First-principles data

According to r2SCAN meta-GGA, SrMg2Ag3 [P6/mmm] has a density of 5.59 g/cm^3 and a DOS at E_F of 0.421 per eV per atom. According to r²SCAN+rVV10, Li2MgPd3In2 [Pmmm] (no spin) has a density of 7.49 g/cm^3, a cohesive energy E_c of 3.52 eV/atom and a DOS at E_F of 0.339 per eV per atom. According to DFT (PBE), Rb2PdTeO5 [No. 11] has a density of 3.94 g/cm^3, a formation energy with respect to competing phases of -24 meV/atom and a cohesive energy E_c of 3.78 eV/atom. At the r²SCAN+rVV10 level, GePN3 [Cc] shows a density of 4.08 g/cm^3, a formation energy with respect to competing phases of 24 meV/atom and a cohesive energy E_c of 4.73 eV/atom. According to r2SCAN meta-GGA, Mn3In [No. 139] has a density of 6.97 g/cm^3, a formation energy with respect to competing phases of -14 meV/atom, a cohesive energy E_c of 3.06 eV/atom and a DOS at E_F of 0.55 per eV per atom. According to r2SCAN meta-GGA, θ-Al2O3 has a density of 3.62 g/cm^3, a formation energy with respect to competing phases of 20 meV/atom and a cohesive energy E_c of 6.43 eV/atom. In the lab, Al2O3 (C2/m) shows a density of 3.69 g/cm³ (θ). In the lab, Al2O3 (phase not stated) shows a cohesive energy of 6.386 eV per atom (heats of formation). According to r²SCAN+D4, C5H10N2Cl2 [No. 60] has a density of 1.37 g/cm^3 and a formation energy with respect to competing phases of 278 meV/atom. According to r2SCAN meta-GGA, Y2Ti3O9 [No. 165] has a density of 4.69 g/cm^3, a formation energy with respect to competing phases of 78 meV/atom and a cohesive energy E_c of 6.92 eV/atom. According to r2SCAN meta-GGA, Na3Mn2NiP3 [No. 67] has a density of 3.49 g/cm^3, a formation energy with respect to competing phases of 50 meV/atom, a cohesive energy E_c of 3.33 eV/atom and a DOS at E_F of 0.32 per eV per atom. At the r²SCAN+D4 level, CuTaBr3Cl3 [No. 146] shows a density of 4.40 g/cm^3 and a formation energy with respect to competing phases of 26 meV/atom. At the r2SCAN meta-GGA level, ilmenite-type ZnTiO3 [R-3] shows a density of 5.20 g/cm^3, a formation energy with respect to competing phases of 9 meV/atom and a cohesive energy E_c of 5.59 eV/atom. Experiment gives ZnTiO3 (R-3) a density of 5.12 g/cm³ (298 K). According to r²SCAN+rVV10, CsSCN [Pnma] has a density of 3.12 g/cm^3, a formation energy with respect to competing phases of 9 meV/atom and a cohesive energy E_c of 4.67 eV/atom. Experiment gives it a density of 2.98 g/cm³ (orthorhombic). At the r²SCAN+rVV10 level, LiCl·H2O [No. 63] shows a density of 1.86 g/cm^3, a formation energy with respect to competing phases of -6 meV/atom and a cohesive energy E_c of 3.61 eV/atom. In experiments on LiCl(H2O) (tetragonal), the density is 1.73 g/cm³. At the DFT (PBE) level, Sr2Ge [No. 225] shows a density of 3.63 g/cm^3, a formation energy with respect to competing phases of 23 meV/atom and a cohesive energy E_c of 2.83 eV/atom. According to r²SCAN+rVV10, RbAgTe2 [No. 139] has a density of 5.67 g/cm^3, a formation energy with respect to competing phases of 16 meV/atom, a cohesive energy E_c of 2.83 eV/atom and a DOS at E_F of 0.43 per eV per atom. According to r²SCAN+rVV10, SrCuSeF [No. 129] has a density of 5.80 g/cm^3, a formation energy with respect to competing phases of -23 meV/atom and a cohesive energy E_c of 4.70 eV/atom.